Computed values

Sr2MnGe2O7 melilite; r²SCAN+U; ∂Pa/∂T at constant strain at room temperature: 2.8 MPa/K; compressive thermal stress along b per unit temperature rise in a fixed cell at room temperature: 2.8 MPa/K; c-axis thermal pressure coefficient at room temperature: 3.2 MPa/K
Nb3Au2 in I4/mmm; r2SCAN; ∂Pa/∂T at constant strain at room temperature: 4.5 MPa/K; compressive thermal stress along b per unit temperature rise in a fixed cell at room temperature: 4.5 MPa/K; c-axis thermal pressure coefficient at room temperature: 5.4 MPa/K
Ta4N5 in I4/m; r2SCAN; ∂Pa/∂T at constant strain at room temperature: 5.2 MPa/K; compressive thermal stress along b per unit temperature rise in a fixed cell at room temperature: 5.2 MPa/K; c-axis thermal pressure coefficient at room temperature: 4.3 MPa/K
YNi2B2C in I4/mmm; r2SCAN; ∂Pa/∂T at constant strain at room temperature: 5.1 MPa/K; compressive thermal stress along b per unit temperature rise in a fixed cell at room temperature: 5.1 MPa/K; c-axis thermal pressure coefficient at room temperature: 3.1 MPa/K
BaAl4Sb2O12 in I4/m; r2SCAN; ∂Pa/∂T at constant strain at room temperature: 2.7 MPa/K; compressive thermal stress along b per unit temperature rise in a fixed cell at room temperature: 2.7 MPa/K; c-axis thermal pressure coefficient at room temperature: 3.3 MPa/K